Calculations on Ta2NbC3 (space group Immm) with DFT (r2SCAN) yield an elongation of the Wulff polyhedron of 1, a Wulff shape flatness of 1.01, an average surface energy γ$_{avg}$ of the Wulff particle of 1.672 J/m^2, a formation energy of a 5 nm nanoparticle of -0.501 eV/atom and a Wulff shape sphericity Ψ of 0.81.
With DFT (r2SCAN), we obtain for rhombohedral silicon hexaboride (SiB$_6$) (space group R$\bar{3}$m) an elongation of the Wulff polyhedron of 1, a Wulff shape flatness of 1.156, a relative area of the most exposed facet family in the Wulff construction of 41 %, an average surface energy γ$_{avg}$ of the Wulff particle of 1.68 J/m^2, a formation energy of a 5 nm nanoparticle of 0.172 eV/atom and a Wulff shape sphericity Ψ of 0.93.
Calculations on tetragonal AgAlMg$_2$S$_4$ (space group I$\bar{4}$2m) with r²SCAN+rVV10 yield an elongation of the Wulff polyhedron of 1.08, a Wulff shape flatness of 1, a relative area of the most exposed facet family in the Wulff construction of 42 %, an average surface energy γ$_{avg}$ of the Wulff particle of 0.78 J/m^2, a formation energy of a 5 nm nanoparticle of -1.147 eV/atom and a Wulff shape sphericity Ψ of 0.94.
With DFT (r2SCAN), we obtain for hexagonal Sc$_5$Si$_3$ (space group P6$_3$/mcm) an elongation of the Wulff polyhedron of 1, a Wulff shape flatness of 1.24, a relative area of the most exposed facet family in the Wulff construction of 27 %, an average surface energy γ$_{avg}$ of the Wulff particle of 1.565 J/m^2, a formation energy of a 5 nm nanoparticle of -0.572 eV/atom and a Wulff shape sphericity Ψ of 0.97.